First-principles data

DFT-r2SCAN gives tetragonal MgRhPtSn (space group No. 119) a cell volume V of 128.8 Å³ and a number of formula units Z of 2. DFT-r2SCAN gives TlPbI3 (space group Cmcm) a cell volume V of 845.1 Å³ and a number of atoms in the cell of 20. PET-MAD-S 1.6 (machine-learned potential) gives Mg3ZnS3Te (space group R3m) a cell volume V (hexagonal axes) of 581.7 Å³, a number of atoms in the cell of 24 and a volume per atom of 24.24 Å³. r²SCAN+rVV10 predicts that AlSiTe (space group R-3m) has a cell volume V (hexagonal axes) of 488.2 Å³ and a number of formula units Z of 6. DFT-HSE06 gives NaLiH2Se2 (space group Pnn2) a cell volume V of 269.2 Å³ and a number of formula units Z of 2. DFT-r2SCAN predicts that monoclinic Sr2UHfN4 (space group No. 10) has a cell volume V of 122.4 Å³ and a number of formula units Z of 1. PET-OMat-S (machine-learned potential) predicts that TaFeNiAl (space group F-43m) has a cell volume V of 211.9 Å³ and a number of formula units Z of 4. DFT-PBEsol gives hexagonal Fe3GaSn2 (space group No. 191) a cell volume V (Z = 1) of 97.77 Å³. BEEF-vdW gives trigonal Li2MgO2 (space group No. 164) a cell volume V of 44.35 Å³ and a number of atoms in the cell of 5. PET-OMat-S (machine-learned potential) gives trigonal Cu2In3 (space group No. 164) a cell volume V of 100.4 Å³, a number of atoms in the cell of 5 and a volume per atom of 20.09 Å³. DFT-r2SCAN predicts that cubic Lu(BH4)3 (space group No. 226) has a cell volume V (128 atoms) of 1245 Å³. DFT (LDA) predicts that CuNb (space group Pm-3m) has a cell volume V (Z = 1) of 29.03 Å³. BEEF-vdW gives MgSiPBi (space group I212121) a cell volume V of 429.3 Å³ and a number of atoms in the cell of 16. HSE06+D3 predicts that hexagonal TbInO3 (space group No. 185) has a cell volume V (30 atoms) of 413.4 Å³. DFT-r2SCAN gives chalcopyrite CdSiAs2 a cell volume V (16 atoms) of 383.1 Å³. MACE-MPA-0 (machine-learned potential) predicts that Ga2AlPAs2 (space group P3m1) has a cell volume V of 135.4 Å³ and a number of formula units Z of 1. r²SCAN+rVV10 predicts that tetragonal Ca2AgGaTe4 (space group No. 121) has a cell volume V of 586.1 Å³ and a number of formula units Z of 2. DFT-r2SCAN predicts that EuRhCu4 (space group P-6m2) has a cell volume V of 92.46 Å³, a number of atoms in the cell of 6 and a volume per atom of 15.41 Å³. DFT-r2SCAN predicts that tetragonal Fe3RhN4 (space group No. 121) has a cell volume V (16 atoms) of 157.0 Å³ and a volume per atom of 9.810 Å³. DFT-PBEsol predicts that tetragonal W8Cr (space group No. 139) has a cell volume V (18 atoms) of 274.7 Å³ and a volume per atom of 15.26 Å³. mBEEF predicts that YSc3S4 (space group Pm-3m) has a cell volume V of 150.5 Å³ and a number of atoms in the cell of 8. LAK predicts that K2Au2SnS4 (space group P-1) has a cell volume V (Z = 2) of 507.8 Å³. r²SCAN+rVV10 predicts that BiAlSe (space group P21/m) has a cell volume V (6 atoms) of 179.3 Å³. DFT-r2SCAN predicts that tetragonal Sc2TiAs3 (space group No. 139) has a cell volume V of 232.7 Å³ and a number of atoms in the cell of 12.